## ScTi2VC3N (Amm2)
r2SCAN meta-GGA results
conventional cell volume: 161.8 Å³
number of formula units Z: 2

## AlB2-type ScZn2
DFT (PBEsol) results
cell volume V (3 atoms): 50.03 Å³
volume per atom: 16.68 Å³

## TaAsSe (P4/nmm)
r2SCAN meta-GGA results
unit cell volume (6 atoms): 111.9 Å³

## Nb-Al-Co compound NbAlCo4 (F-43m)
PET-OMat-S (machine-learned potential) results
cell volume V (Z = 4): 292.4 Å³

## CuNi2ScTe8 (copper nickel scandium telluride) (P-3m1)
r2SCAN+rVV10 results
unit-cell volume (Z = 1): 292.4 Å³

## Pd4Au2Hg2Sb (palladium gold mercury antimonide) (Cmmm)
r2SCAN meta-GGA results
volume of the conventional unit cell: 329.0 Å³
number of formula units Z: 2
volume per atom: 18.28 Å³

## VCoSi (vanadium cobalt silicide) (F-43m)
DFT (PBEsol) results
unit cell volume (12 atoms): 154.1 Å³
volume per atom: 12.84 Å³

## TiOsSb (P31m)
MACE-MPA-0 (machine-learned potential) results
conventional cell volume (9 atoms): 164.1 Å³